- AgHgMg$_2$Zn$_2$ [No. 12], +2.25% biaxial strain in the (001) plane, other dimensions held: DFT-r2SCAN density of states N(E) averaged over approximately E$_F$ ± 0.2 eV 0.266 states/eV per atom, ⟨σ$_∥$⟩ (tension positive) 3.664 GPa
- Al$_4$IrNi$_2$Ru [No. 25]: AM05 density of states N(E) averaged over approximately E$_F$ ± 0.2 eV 0.438 states/eV per atom
- RhRu$_5$(10$\bar{1}$0) slab [No. 155], 6.7 Å film: DFT-r2SCAN density of states N(E) averaged over approximately E$_F$ ± 0.2 eV 1.298 states/eV per atom
- Fe$_2$MnNi [No. 123], -0.8% biaxial strain in the (001) plane: DFT-r2SCAN density of states N(E) averaged over approximately E$_F$ ± 0.2 eV 0.623 states/eV per atom, average band velocity magnitude at E$_F$ 3.547 10⁵ m/s, electron spin polarization in an energy window around E$_F$ -51.66 %, maximum atom-resolved spin moment 3.492 Bohr magnetons
- CaCo$_2$SiY [No. 44]: vdW-DF-cx density of states N(E) averaged over approximately E$_F$ ± 0.2 eV 0.723 states/eV per atom
- AgMgSr, (100) surface slab, about 9 Å thick (on the ordered crystal's own axes): SCAN+rVV10 density of states N(E) averaged over approximately E$_F$ ± 0.2 eV 0.538 states/eV per atom
- C15 Cr$_2$Zr: DFT (LDA) density of states N(E) averaged over approximately E$_F$ ± 0.2 eV 0.665 states/eV per atom
- TiNbN2 [P4/mmm]: DFT-r2SCAN density of states N(E) averaged over approximately E$_F$ ± 0.2 eV 0.460 states/eV per atom, average band velocity magnitude at E$_F$ 7.969 10⁵ m/s
- AuNbTi [No. 129], at 16 GPa: DFT (LDA) density of states N(E) averaged over approximately E$_F$ ± 0.2 eV 0.840 states/eV per atom
- CaSnZn [No. 194], on the lattice of BaZnSn: DFT-HSE06 density of states N(E) averaged over approximately E$_F$ ± 0.2 eV 0.253 states/eV per atom
- Al$_4$Ca$_3$Cd$_2$ [No. 189]: DFT (LDA) (remark: doubtful) density of states N(E) averaged over approximately E$_F$ ± 0.2 eV 0.459 states/eV per atom
- BaPb$_3$ [No. 221]: SCAN (remark: doubtful) density of states N(E) averaged over approximately E$_F$ ± 0.2 eV 0.371 states/eV per atom, average band velocity magnitude at E$_F$ 4.462 10⁵ m/s
- PtLi7 [Fm-3m], +3% biaxial strain in the (001) plane: DFT-HSE06 (remark: doubtful: the k-mesh, or the interpolation on it, may be too coarse) density of states N(E) averaged over approximately E$_F$ ± 0.2 eV 0.255 states/eV per atom
- Al$_3$Ni$_4$W [No. 139], +2% uniaxial strain along [001], other dimensions held: DFT-r2SCAN density of states N(E) averaged over approximately E$_F$ ± 0.2 eV 0.525 states/eV per atom, energy relative to the unstrained structure 3.948 meV/atom, longitudinal stress in uniaxial tension (+) or compression (−) 4.934 GPa
- Ca$_2$LaZn$_3$ [No. 123]: HSEsol+SOC density of states N(E) averaged over approximately E$_F$ ± 0.2 eV 0.676 states/eV per atom
- MgPt$_6$Sn [No. 123]: DFT-PBEsol density of states N(E) averaged over approximately E$_F$ ± 0.2 eV 0.680 states/eV per atom, G$_{VRH}$ 84.00 GPa, VRH-averaged elastic modulus E 223.8 GPa, second-order elastic constant C$_{11}$ 306.6 GPa, second-order elastic constant C$_{12}$ 181.0 GPa, second-order elastic constant C$_{13}$ 181.8 GPa
- C$_2$HfTiW [No. 160]: DFT (LDA) density of states N(E) averaged over approximately E$_F$ ± 0.2 eV 0.355 states/eV per atom
- Ga$_2$Ni$_3$Sc(10$\bar{1}$0) slab [No. 194], 3.5 Å film: SCAN+rVV10 density of states N(E) averaged over approximately E$_F$ ± 0.2 eV 0.687 states/eV per atom
- Ag$_3$Au$_8$, (100) surface slab, about 13 Å thick ({510} on the underlying cubic axes): DFT-HSE06 density of states N(E) averaged over approximately E$_F$ ± 0.2 eV 0.214 states/eV per atom
- PtSi$_4$ [No. 68], at 5 GPa: DFT (LDA) density of states N(E) averaged over approximately E$_F$ ± 0.2 eV 0.107 states/eV per atom
- Ba$_4$InMg [No. 123]: DFT-HSE06 (remark: doubtful) density of states N(E) averaged over approximately E$_F$ ± 0.2 eV 0.655 states/eV per atom
- niobium monoxide (NbO) [No. 129]: DFT-HSE06 density of states N(E) averaged over approximately E$_F$ ± 0.2 eV 0.516 states/eV per atom, average band velocity magnitude at E$_F$ 4.892 10⁵ m/s
- Nb4TaC5 [I4/m]: DFT-PBEsol density of states N(E) averaged over approximately E$_F$ ± 0.2 eV 0.355 states/eV per atom
- FeInY [No. 12], at 8 GPa: DFT (LDA) density of states N(E) averaged over approximately E$_F$ ± 0.2 eV 0.743 states/eV per atom, electron spin polarization in an energy window around E$_F$ 19.39 %, maximum atom-resolved spin moment 0.475 Bohr magnetons
- AgWZn$_2$ [No. 123]: vdW-DF3-opt1 density of states N(E) averaged over approximately E$_F$ ± 0.2 eV 0.302 states/eV per atom
- BaInSn$_4$ [No. 71]: r2SCAN+SOC density of states N(E) averaged over approximately E$_F$ ± 0.2 eV 0.355 states/eV per atom
- Cu$_2$HgPbS$_2$Se$_2$ [No. 42], on the lattice of Cu2HgGeS2Se2: v2-sregTM density of states N(E) averaged over approximately E$_F$ ± 0.2 eV 0.146 states/eV per atom
- Hf$_2$NSc [No. 194], +2.4% uniaxial strain along [11-20]: DFT-r2SCAN density of states N(E) averaged over approximately E$_F$ ± 0.2 eV 0.811 states/eV per atom, energy relative to the unstrained structure 6.886 meV/atom, longitudinal stress in uniaxial tension (+) or compression (−) 5.129 GPa
- MoSi$_2$Ti$_3$ [No. 164], on the lattice of Ti3MoAl2: DFT (LDA) density of states N(E) averaged over approximately E$_F$ ± 0.2 eV 0.832 states/eV per atom
- BaCdCu$_2$P$_2$ [No. 164], on the lattice of BaMgCu2P2: r2SCAN+SOC density of states N(E) averaged over approximately E$_F$ ± 0.2 eV 0.089 states/eV per atom
- Hf$_2$S$_4$SeSnTe [No. 8], +2.25% shear strain between [100] and [010]: BEEF-vdW density of states N(E) averaged over approximately E$_F$ ± 0.2 eV 0.225 states/eV per atom, shearing stress (τ) 0.173 GPa
- Al$_5$Cu$_4$Pt [No. 123]: DFT-r2SCAN density of states N(E) averaged over approximately E$_F$ ± 0.2 eV 0.242 states/eV per atom